Computed values

- zirconium monosulfide (ZrS) in F-43m: DFT (PBEsol) formation energy -1.02 eV per atom
- Nb8Ni2PdSb4 in I-42m: DFT (r2SCAN) formation energy -0.34 eV per atom
- Te2S in Pmc2_1: r2SCAN+rVV10 formation energy 0.02 eV per atom
- Nb33B6N14 in P321: DFT (PBEsol) formation energy -0.99 eV per atom
- ordered inverse spinel zinc orthostannate in P4_122: hybrid DFT (HSE06) formation energy -1.60 eV per atom
- RuRhGa2 in P4/mmm: DFT (r2SCAN) formation energy -0.58 eV per atom
- SrYIn4 in I-4m2: hybrid DFT (HSE06) formation energy -0.38 eV per atom
- Ra3Pb2O3 in P4/nmm: r2SCAN+rVV10 formation energy -1.93 eV per atom
- TaFe5Pt6 in Cmmm: DFT (r2SCAN) formation energy -0.43 eV per atom
- C4H6N2S2Ge in Pmmn: r2SCAN+D3(BJ) formation energy -0.08 eV per atom
- CdHg2S2Se in R3m: PBEsol+D3(BJ) (remark: doubtful: it includes the strain energy of another functional's geometry) formation energy -0.30 eV per atom
- MgIr2Ga2 in P4/mbm: DFT (r2SCAN) formation energy -0.52 eV per atom